Calculated properties

| Compound | Symmetry | System | Method | Remark | Result |
|---|---|---|---|---|---|
| triclinic GaPO₃Se | No. 1 | - | DFT-r2SCAN | - | valence-band separation E_v1 − E_v2 1.06 eV |
| monoclinic Nb₂MoO₈ | No. 12 | - | PET-OMAD-S (machine-learned potential) | - | V/N 14 Å³/atom |
| hexagonal Pd₆Ga₂P | No. 189 | - | DFT-r2SCAN | - | average interband contribution to Im(ε) in the 800–2500 nm range 25 |
| orthorhombic SrSF | No. 64 | V_{F} defect | r2SCAN with HSE06 band edges | - | E(+1/−1) - E_VBM 0.44 eV; E_CBM - E(+1/−1) 2.29 eV; E(−1/−2) - E_VBM 2.08 eV; E_CBM - E(−1/−2) 0.64 eV; E(−2/−3) - E_VBM 2.40 eV; E_CBM - E(−2/−3) 0.32 eV |
| Pd4InSb12 | Im-3 | - | r2SCAN+rVV10 | - | imaginary dielectric function ε_2 (interband only) at 0.5 eV 91; imaginary dielectric function ε_2 (interband only) at 0.75 eV 55; imaginary dielectric function ε_2 (interband only) at 1 eV 38; imaginary dielectric function ε_2 (interband only) at 1.25 eV 31; imaginary dielectric function ε_2 (interband only) at 1.5 eV 25; imaginary dielectric function ε_2 (interband only) at 2 eV 23 |
| La2MgTiO6 | P21/c | - | DFT-r2SCAN | - | bulk modulus divided by modulus of rigidity 1.74; longitudinal sound velocity v_L 6.79 km/s; shear sound velocity 3.87 km/s; mean acoustic wave velocity 4.30 km/s; Debye temperature θ_D 556 K; lower limit of lattice thermal conductivity 1.5 W m-1 K-1 |
| orthorhombic Lu₃PtAu₂Sn₃ | No. 44 | - | DFT-r2SCAN | - | bulk resistivity at room temperature 22 micro-ohm cm |
| tetragonal DyAu₂Si₂ | No. 139 | - | DFT-r2SCAN | - | resistivity temperature coefficient α at 300 K 0.36 % per K; electrical resistivity at 77 K 3.5 micro-ohm cm; 8 nm wire resistivity at 300 K along the best of three axes 35 micro-ohm cm; current-weighted average electron MFP ⟨ℓ⟩ at 300 K 9.8 nm; transport relaxation time τ_tr (Drude model, 300 K) 10 fs; electronic thermal conductivity LσT at 300 K (Wiedemann–Franz) 40 W m-1 K-1 |
| orthorhombic K₄Nb₆O₁₇ | No. 33 | - | DFT-PBEsol | the highest of several in any direction | zone-centre longitudinal optic mode frequency 922 cm-1 |
| monoclinic ScSbS₃ | No. 11 | - | r2SCAN+rVV10 | - | maximum phonon wavenumber 356 cm-1; maximum longitudinal phonon frequency at the Gamma point 356 cm-1; average phonon frequency ⟨ω⟩ 197 cm-1; Debye temperature from the mean phonon frequency 378 K; largest frequency gap in the phonon band structure 0 cm-1; zero-point energy 36.7 meV atom⁻¹ |
| orthorhombic Sc₅Ni₂ | No. 72 | - | DFT-r2SCAN | - | average Bader volume per Sc atom 13.7 Å^3; average Bader volume per Ni atom 33.4 Å^3 |
| tetragonal Rb₂PtH₄ | No. 136 | - | r2SCAN shifted to the HSE06 gap + spin-orbit coupling | - | ordinary refractive index at 589 nm 1.79; real part of the refractive index for E ∥ c at 589 nm 1.78 |
| tetragonal ScHfCo₂ | No. 123 | - | r2SCAN + spin-orbit coupling | - | Hf orbital moment for magnetization along the c axis -0.013 μB; Co orbital moment for magnetization along the c axis 0.049 μB; orbital moment per Co atom (M ∥ a) 0.048 μB |
| Zr3S3Se2Te | Cm | sheet, 2 layers | r2SCAN+D3(BJ) | - | cleaving energy 0.3 J m⁻² |
| tetragonal Sr₂Ca₂Zn | No. 139 | - | DFT-r2SCAN | - | bulk modulus 18.7 GPa |
| cubic HfFe₄Zn | No. 216 | - | DFT-r2SCAN | - | D(E_F) 1.26 per eV per atom |
| hexagonal Sc₆MnAs₂ | No. 189 | (101̄0) facet, 12.5 Å thick | DFT-HSE06 | doubtful: it includes the strain energy of another functional's geometry | γ_surf 1.1 J m⁻² |
| orthorhombic Sc₅Rh₃ | No. 65 | - | DFT-r2SCAN | - | partial DOS of Sc 3d states at E_F per eV and Sc atom 0.32; partial DOS of Rh 4d states at E_F per eV and Rh atom 0.18 |
| rhombohedral La₂NSe | No. 160 | - | DFT-r2SCAN | - | saturation magnetization 0.10 T; spin polarization at E_F 7 % |
| hexagonal TaTiGe | No. 189 | - | DFT-r2SCAN | doubtful | e-ph resistivity at 300 K (I ∥ ab) 115.8 micro-ohm cm; phonon-limited resistivity along the c axis at 300 K 186.3 micro-ohm cm; electron-phonon interaction constant lambda 0.440; mean free path of electrons at 300 K 2.362 nm |
| GaN | - | Li_{Ga}–Li_{Ga} pair | DFT-r2SCAN | the host may rearrange around Li_Ga–Li_Ga(0) | E_bind (isolated defects minus complex) for Li_{Ga}× + Li_{Ga}× ⇌ (Li_{Ga}-Li_{Ga})× 0.87 eV |
| Hf2Se | P63/mmc | - | PBEsol + spin-orbit coupling | - | phonon cutoff energy 28 meV |
| monoclinic IrSbP | No. 14 | - | DFT-r2SCAN | - | energy above hull (E_hull) 0.0 meV atom⁻¹; cohesive energy E_c 4.99 eV/atom; crystal density 10.24 g/cm³; ΔH_f (incl. SOC) -0.629 eV/atom |
| Al2WO6 | P-31m | (0001) surface | DFT-r2SCAN | - | surface ionisation energy 9.2 eV |